First-principles data

crystal	symmetry	case	functional	result
14H-SiC	P3m1	at 600 K	r²SCAN	frequency at 50% cumulative lattice thermal conductivity 204 cm⁻¹; frequency at 90% cumulative lattice thermal conductivity 398 cm⁻¹
GaGe₂NaO₆ clinopyroxene	-	electron transport	r²SCAN + spin-orbit coupling	Seebeck coefficient at room temperature and a carrier concentration of 1e+18 cm⁻³ -355 μV K⁻¹; Seebeck coefficient at room temperature and a carrier concentration of 1e+19 cm⁻³ -170 μV K⁻¹; Seebeck coefficient at room temperature and a carrier concentration of 1e+20 cm⁻³ -48 μV K⁻¹
Ni₂Ti	Immm	using the VNi₂ cell parameters	GGA-PBEsol	mean nearest-neighbour distance 2.464 Å; average of the 12 shortest interatomic distances from the Ti site 2.501 Å
K₂O₇W₂	P2₁/c	-	r²SCANh	optical dielectric constant 3.63; frequency of the softest optical mode at the Brillouin-zone center 26 cm⁻¹; highest Γ-point phonon frequency including LO–TO splitting 947 cm⁻¹
ClH₂O₂Sm	Pnma	electron transport	HSE	Seebeck coefficient at 900 K and a carrier concentration of 1e+18 cm⁻³ -637 μV K⁻¹; Seebeck coefficient at 900 K and a carrier concentration of 1e+19 cm⁻³ -440 μV K⁻¹; Seebeck coefficient at 900 K and a carrier concentration of 1e+20 cm⁻³ -248 μV K⁻¹; Seebeck coefficient at 900 K and a carrier concentration of 1e+21 cm⁻³ -94 μV K⁻¹
CuBSe₂ (110)/FeBO₃ (101̄4)	-	-	r²SCAN+rVV10	work of separation 0.68 J m⁻²; smallest cross-interface atomic separation 1.36 Å; dipole potential step across the interface -0.90 eV
Al₃InN₂Sb₂	R3m	-	r²SCAN	volume per atom 20.2 Å³/atom
MoO₆Sc₂	P4₂/mnm	(110) surface, terminated by O over 2 O, from the bulk band edges	HSE	surface EA 5.08 eV